BaCuP2O7 (P-1), (001) surface, ending in BaO over PO2 by r2SCAN => perpendicular relaxation of the outermost oxygen atoms away from the slab's central plane 0.12 Å, perpendicular relaxation of the outermost barium atoms away from the slab's central plane -0.47 Å
LaP$_{7}$ (P2$_{1}$/c), (001) surface plane, terminated by P over P, P and P by r2SCAN => perpendicular relaxation of the outermost phosphorus atoms away from the slab's central plane -0.38 Å
TaTi$_{3}$C$_{4}$ (Cmmm), (110) surface plane, terminated by half a layer of Ti over 2 C by r2SCAN => perpendicular relaxation of the outermost titanium atoms away from the slab's central plane -0.25 Å
YPSe3S (P-1), (011) surface, ending in Se (out of YSe) over Se, P, Y (out of YSe) and S by r2SCAN+rVV10 => perpendicular relaxation of the outermost selenium atoms away from the slab's central plane -0.63 Å
rock-salt stannous telluride, (110) surface plane, terminated by half a layer of SnTe over SnTe by r2SCAN+rVV10 => perpendicular relaxation of the outermost tellurium atoms away from the slab's central plane -0.02 Å, perpendicular relaxation of the outermost tin atoms away from the slab's central plane -0.27 Å
Au$_{2}$PtIrLa$_{4}$ (P2/m), (111) surface plane, terminated by Au2PtIrLa4 over Au2PtIrLa4 by r2SCAN => perpendicular relaxation of the outermost iridium atoms away from the slab's central plane -0.11 Å, perpendicular relaxation of the outermost gold atoms away from the slab's central plane 0.03 Å, perpendicular relaxation of the outermost platinum atoms away from the slab's central plane -0.04 Å
Cr$_{2}$PbK$_{2}$O$_{8}$ (R$\bar{3}$m), (01$\bar{1}$2) surface plane, terminated by O over K by r2SCAN => perpendicular relaxation of the outermost oxygen atoms away from the slab's central plane 0.08 Å
Mo15S19 (P63/m), (10-10) surface, ending in S (out of MoS) over 2 S, 2 Mo (out of 3 Mo), Mo (out of 3 Mo), 2 S, Mo (out of MoS) and 2 S by r2SCAN => perpendicular relaxation of the outermost sulfur atoms away from the slab's central plane -0.02 Å
BiLa$_{6}$O$_{12}$ (R$\bar{3}$), (21$\bar{3}$1) surface plane, terminated by O over O and 2 O by r2SCAN => perpendicular relaxation of the outermost oxygen atoms away from the slab's central plane -0.32 Å
Mo$_{3}$U$_{2}$Si$_{4}$ (P2$_{1}$/c), (010) surface plane, terminated by UMo over Si by r2SCAN => perpendicular relaxation of the outermost molybdenum atoms away from the slab's central plane -0.38 Å, perpendicular relaxation of the outermost uranium atoms away from the slab's central plane 0.14 Å
dilead trioxide (P2$_{1}$/c), (100) surface plane, terminated by Pb over O and O by r2SCAN => perpendicular relaxation of the outermost lead atoms away from the slab's central plane -0.15 Å
CuBO$_{4}$H$_{4}$Cl (P4/n), (001) surface plane, terminated by Cl over 4 H by r2SCAN => perpendicular relaxation of the outermost chlorine atoms away from the slab's central plane -0.08 Å
La3VO6 (Cmc21), (110) surface, ending in O over La, O and V by r2SCAN+U => perpendicular relaxation of the outermost oxygen atoms away from the slab's central plane -0.31 Å
Nb$_{3}$ZrC$_{4}$ (R$\bar{3}$m), (0001) surface plane, terminated by half a layer of Nb over C, Nb, C and Zr by r2SCAN => perpendicular relaxation of the outermost niobium atoms away from the slab's central plane -0.29 Å
D03 GaFe$_{3}$ (Fm$\bar{3}$m), (111) surface plane, terminated by half a layer of Fe over Fe and Ga by r2SCAN => perpendicular relaxation of the outermost iron atoms away from the slab's central plane -0.23 Å
SnCrGeO$_{6}$ (P4$_{2}$nm), (110) surface plane, terminated by 2 O over O by r2SCAN+U => perpendicular relaxation of the outermost oxygen atoms away from the slab's central plane -0.05 Å
CoFe$_{3}$ (I4/mmm), (100) surface plane, terminated by CoFe3 over CoFe3 by r2SCAN => perpendicular relaxation of the outermost cobalt atoms away from the slab's central plane -0.10 Å
TaCrCa$_{2}$O$_{6}$ (P2$_{1}$/c), (10$\bar{1}$) surface plane, terminated by 2 O over O by r2SCAN+U => perpendicular relaxation of the outermost oxygen atoms away from the slab's central plane -0.22 Å
Ta$_{5}$TiC$_{3}$ (C2/m), (10$\bar{1}$) surface plane, terminated by TiTa$_{2}$ over Ta$_{6}$C$_{6}$ by r2SCAN => perpendicular relaxation of the outermost tantalum atoms away from the slab's central plane -0.15 Å, perpendicular relaxation of the outermost titanium atoms away from the slab's central plane -0.12 Å
SbAsTe$_{3}$ (C2/m), (201) surface plane, terminated by Te over Te and As by r2SCAN+rVV10 => perpendicular relaxation of the outermost tellurium atoms away from the slab's central plane 0.01 Å
stannite-type CdCu$_{2}$SiTe$_{4}$, (001) surface plane, terminated by half a layer of Cu over 2 Te by r2SCAN+rVV10 => perpendicular relaxation of the outermost copper atoms away from the slab's central plane -1.26 Å
Ag2CdSnSe4 (I-42m), (102) surface, ending in Ag2CdSnSe4 over Ag2CdSnSe4 by r2SCAN+rVV10 => perpendicular relaxation of the outermost cadmium atoms away from the slab's central plane -0.59 Å, perpendicular relaxation of the outermost tin atoms away from the slab's central plane -0.78 Å
Cs3SbS3 (P213), (100) surface, ending in S over 2 Cs by r2SCAN+rVV10 => perpendicular relaxation of the outermost sulfur atoms away from the slab's central plane -0.05 Å
C$_{6}$H$_{2}$Cl$_{3}$OTl (C2/c), (10$\bar{1}$) surface plane, terminated by H over Cl by r2SCAN+rVV10 => perpendicular relaxation of the outermost hydrogen atoms away from the slab's central plane 0.02 Å